Simulation summary

GeSiS₄ (space group I-4, No. 82) by DFT-r2SCAN => unit cell volume 279.5 Å³, number of formula units Z 2
SrMgAu intermetallic (space group P4/nmm, No. 129) by DFT-r2SCAN => unit cell volume 160.7 Å³, number of atoms in the cell 6
AgAl₃ intermetallic (space group P4/mmm, No. 123) by PET-OMat-S (machine-learned potential) => cell volume 66.84 Å³, number of formula units Z 1, volume per atom 16.71 Å³
rock-salt KH by revPBE+D3(BJ) => cell volume V (Z = 4) 177.5 Å³